First-principles data

According to r²SCAN, the (0001) surface plane of Mg-Au-Ga compound MgAu2Ga (space group P6_3/mmc) (outermost layer half a layer of Au, subsurface Ga and, on the other side, outermost layer half a layer of Au, subsurface Mg) has an averaged surface energy E_surf of 1.11 J m-2 and a mean tensile surface stress τ (in-plane average) of 0.8 N/m.
According to r²SCAN, calcium gallium arsenide (CaGa2As2) (space group R-3m) (at a temperature of 600 K) has a wavenumber below which vibrational modes carry 50% of the heat current of 66 cm^-1 and a wavenumber below which vibrational modes carry 90% of the heat current of 140 cm^-1.
At the PBEsol level, As substituting for Ge (9-fold site) in Sr2Au2Ge3 (space group P21/m) (1 in 12) shows a near-Fermi-level density of states (DOS, window half-width ≈ 0.4 eV) of 0.296 states/eV per atom.
According to PBEsol+DMFT, BaRhAsO6 (space group P312) (at the lattice parameters of BaRhSbO6) has a largest paramagnetic-state d-shell local moment at long times of 1.308 μ_B and a largest instantaneous d-shell magnetic moment of 1.833 μ_B.
According to r²SCAN, lanthanum platinum silicide (LaPtSi) (space group I4_1md) has a (ρλ)_max (worst transport axis) of 28.0 ×10⁻¹⁶ Ω m².
At the HSE06 + spin-orbit coupling level, free holes in barium strontium telluride (Ba2SrTe3) (space group P-3m1) shows a S (300 K, doping 1e+18 cm⁻³) of 465 μV/K, a S (300 K, doping 1e+19 cm⁻³) of 271 μV/K, a S (300 K, doping 1e+20 cm⁻³) of 107 μV/K and a S (300 K, doping 1e+21 cm⁻³) of 24 μV/K.
According to r²SCAN, SrAg(SO4)2 (space group P-1) has an energy above the convex hull of 36 meV atom⁻¹, a cohesive energy of 4.46 eV atom⁻¹ and a volumetric mass density of 4.24 g/cm³.
According to r2SCAN+rVV10 shifted to the HSE06 gap, C7H10F6O4 (space group C2/c) has a refractive index nb at 589 nm of 1.47, a refractive index at 589 nm for light polarized along a of 1.48 and a n(589 nm, E ⊥ ab) of 1.49.
According to r2SCAN + spin-orbit coupling, indium gallium aluminum telluride (In2GaAlTe4) (space group C2) (remark: The undoped crystal's own electrons and holes change the coefficient by 10 μV/K or more up to 10¹⁹ per cm³ at 600 K and up to 10²⁰ at 900 K, and the second set's often at heavier doping and lower temperature too. Those values, of which some even have their sign reversed, hang on the gap, and on giving electrons and holes the same relaxation time. r2SCAN usually makes a gap too narrow. HSE06 gives these bands a gap of 0.70 eV) has a Seebeck coefficient at zero doping and T = 300 K of -357 μV/K, a Seebeck coefficient at zero doping and T = 600 K of -236 μV/K and a Seebeck coefficient at zero doping and T = 900 K of -173 μV/K.
According to HSE06, Se_i in Mg3Se2S (space group Cc) has a (+2/0) thermodynamic transition level above the valence band edge of 0.89 eV and a (+2/0) thermodynamic transition level below the conduction band edge of 2.96 eV.
At the HSE06 level, LiNO3·3H2O (space group Cmcm) shows a computed E_gap of 5.45 eV.
According to r2SCAN with HSE06 band edges, Si_V in Mg3V2O8 (magnesium orthovanadate) (space group R-3m) (remark: further charges may be stable) has a (0/-1) thermodynamic transition level above the valence band edge of 1.38 eV and a (0/-1) thermodynamic transition level below the conduction band edge of 3.60 eV.